Computed values

formula; symmetry; method; energy above the convex hull [meV atom⁻¹]; cohesive energy [eV atom⁻¹]; density of states at the Fermi level [per eV per atom]; γ_band [mJ/(mol K²)]; crystal density [g/cm3]
Ba5Cu2; C2/c; r2SCAN; 63; 2.53; 0.97; 16.03; 4.29